At the DFT-r2SCAN level, xenotime yttrium phosphate (space group I41/amd, no. 141) shows a modulus of rigidity of 65 GPa and a Young's modulus of 171 GPa. At the r²SCAN+rVV10 level, hexagonal BaAuP (space group P63/mmc, no. 194) shows a modulus of rigidity of 39 GPa and a Young's modulus of 99 GPa. At the r²SCAN+rVV10 level, triclinic K2B2O3S (space group P1, no. 1) shows a modulus of rigidity of 9.5 GPa and a Young's modulus of 26 GPa. At the DFT-r2SCAN level, cubic CrMn (space group Pm-3m, no. 221) shows a modulus of rigidity of 63 GPa and a Young's modulus of 151 GPa.